Calculated properties

Mg2Ga3Al3 (Pmmm) by r2SCAN -> density of states at the Fermi energy 0.34 per eV per atom
NiRu$_5$Ga$_6$ (Immm, #71) by r2SCAN -> density of states at the Fermi energy 0.49 per eV per atom
RuAlSi (P-1) by r2SCAN -> density of states at the Fermi energy 0.097 per eV per atom
Rh2SnSb (Pmc21) by r2SCAN -> density of states at the Fermi energy 0.17 per eV per atom